Task: estimate the PBE+D3(BJ) result for a 2D slab of NiSe (P4/nmm) (N = 2 layers).
Answer: cleavage energy 0.9 J/m²

Q: What does PBE+D3(BJ) give for a 2D slab of NbSe2 (P6_3/mmc) (1-layer-thick film)?
A: The cleavage energy is 0.6 J/m².

Q: What does PBE+D3(BJ) give for a 2D slab of VSnSe4 (P2/m) (N = 2 layers)?
A: The cleavage energy is 0.5 J/m².

Q: What does PBE+D3(BJ) give for a 2D slab of orthorhombic CrI2 (N = 2 layers)?
A: The cleavage energy is 0.3 J/m².

Q: What does rev-vdW-DF2 give for a 2D slab of Hf3Se5S (P31m) (1-layer-thick film)?
A: The cleavage energy is 0.3 J/m².

Task: estimate the rev-vdW-DF2 result for a sheet of WS3 (P4/ncc) (1 layer).
Answer: cleavage energy 0.3 J/m²

Task: estimate the PBE+D3(BJ) result for a 2D slab of BiBr3 (P-31m) (1-layer-thick film).
Answer: cleavage energy 0.2 J/m²

Q: What does PBE+D3(BJ) give for a sheet of HfTiS2Se2 (Pm) (3 layers)?
A: The cleavage energy is 0.5 J/m².

Task: estimate the rev-vdW-DF2 result for a sheet of Ge2Sb2S5 (P-3m1) (1 layer).
Answer: cleavage energy 0.3 J/m²

Task: estimate the PET-OMat-S (machine-learned potential) result for a 2D slab of ordered Sn0.5Ge0.5S2 (P2/m) (N = 2 layers) (remark: doubtful: it includes the strain energy of another functional's geometry).
Answer: cleavage energy -0.1 J/m²

Q: What does PBE+D3(BJ) give for a 2D slab of ordered SnS1.5Se0.5 (Pmc2_1) (1-layer-thick film)?
A: The cleavage energy is 0.3 J/m².

Q: What does PBE+D3(BJ) give for a 2D slab of InGaSeTe (P3m1) (N = 2 layers)?
A: The cleavage energy is 0.3 J/m².

Q: What does MACE-MPA-0+D3(BJ) (machine-learned potential) give for a 2D slab of GaS (P-6m2) (N = 2 layers)?
A: The cleavage energy is 0.3 J/m².

Q: What does rev-vdW-DF2 give for a 2D slab of tungstenite (WS2) (P6_3/mmc) (1-layer-thick film)?
A: The cleavage energy is 0.4 J/m².

Q: What does PBE+D3(BJ) give for a 2D slab of WMo3SeTe7 (Pm) (N = 2 layers)?
A: The cleavage energy is 0.6 J/m².

Q: What does LDA give for a sheet of TaMoSe4 (Cm) (1 layer)?
A: The cleavage energy is 0.4 J/m².